DFT (r2SCAN) predicts that ordered Zr0.75Ti0.25Zn (space group #123) has a shear modulus μ of 53.2 GPa, an E of 138 GPa, a negative ratio of transverse to axial strain of 0.30, a ρ of 6.89 g/cm³, a B of 113 GPa and an elastic anisotropy (universal index) of 1.7.
r2SCAN+rVV10 gives CuInZrSe3 (space group Cmcm) a shear modulus μ of 25 GPa and an E of 63 GPa.
DFT (r2SCAN) gives TiW7 (space group #229) a shear modulus μ of 133 GPa and an E of 347 GPa.
DFT (r2SCAN) gives CaCuSn (space group #44) a shear modulus μ of 37.9 GPa, an E of 94.0 GPa, a negative ratio of transverse to axial strain of 0.24, a ρ of 5.56 g/cm³, a B of 59.8 GPa and an elastic anisotropy (universal index) of 0.17.
DFT (r2SCAN) predicts that Sc4SiSe2 (space group Cmcm) has a shear modulus μ of 39.9 GPa, an E of 103 GPa, a negative ratio of transverse to axial strain of 0.29, a ρ of 4.12 g/cm³, a B of 83.3 GPa and an elastic anisotropy (universal index) of 0.50.
r2SCAN+rVV10 predicts that C14H10CdN6S2 (space group #2) has a shear modulus μ of 8.7 GPa, an E of 22.0 GPa, a negative ratio of transverse to axial strain of 0.26, a ρ of 1.93 g/cm³, a B of 13.2 GPa and an elastic anisotropy (universal index) of 2.8.
DFT (r2SCAN) gives V2Ni3Pt4 (space group #12) a shear modulus μ of 108 GPa, an E of 284 GPa, a negative ratio of transverse to axial strain of 0.32, a ρ of 14.9 g/cm³, a B of 258 GPa and an elastic anisotropy (universal index) of 0.76.
DFT (r2SCAN) predicts that Zr6Al2O (space group #225) has a shear modulus μ of 47 GPa and an E of 125 GPa.
DFT (r2SCAN) predicts that Pt8Ag (space group I4/mmm) has a shear modulus μ of 70.5 GPa, an E of 193 GPa, a negative ratio of transverse to axial strain of 0.37, a ρ of 19.9 g/cm³, a B of 250 GPa and an elastic anisotropy (universal index) of 0.34.
DFT (r2SCAN) gives Sc5TaRh6 (space group #65) a shear modulus μ of 31.9 GPa, an E of 89.6 GPa, a negative ratio of transverse to axial strain of 0.40, a ρ of 8.57 g/cm³, a B of 154 GPa and an elastic anisotropy (universal index) of 3.7.
DFT (r2SCAN) gives ordered LaGa1.5Al2.5 (space group #115) a shear modulus μ of 29.1 GPa, an E of 77.0 GPa, a negative ratio of transverse to axial strain of 0.33, a ρ of 4.98 g/cm³, a B of 73.3 GPa and an elastic anisotropy (universal index) of 0.47.
DFT (r2SCAN) gives CaMn2Al10 (space group #69) a shear modulus μ of 53 GPa and an E of 131 GPa.
r2SCAN+rVV10 gives C20H22B2N2O14 (space group #2) a shear modulus μ of 9.9 GPa, an E of 25.9 GPa, a negative ratio of transverse to axial strain of 0.31, a ρ of 1.70 g/cm³, a B of 16.8 GPa and an elastic anisotropy (universal index) of 11.
DFT (r2SCAN) gives LaAg2Al3 (space group #191) a shear modulus μ of 52.2 GPa, an E of 131 GPa, a negative ratio of transverse to axial strain of 0.26, a ρ of 6.07 g/cm³, a B of 89.7 GPa and an elastic anisotropy (universal index) of 0.06.
DFT (r2SCAN) predicts that Bi2Ir2O7 pyrochlore has a shear modulus μ of 88.9 GPa, an E of 233 GPa, a negative ratio of transverse to axial strain of 0.31, a ρ of 11 g/cm³, a B of 205 GPa and an elastic anisotropy (universal index) of 0.02.
DFT (r2SCAN) predicts that RbInTe2 (space group #140) has a shear modulus μ of 11 GPa and an E of 27 GPa.